LaZnNiFeO6 [Cm, #8] | r²SCAN+U | logarithmic volume derivative of the magnetic moment 0.42
MnZn6Ga2 [C2/m, #12] | r²SCAN | logarithmic volume derivative of the magnetic moment 0.80 | inverse volume compressibility 82.3 GPa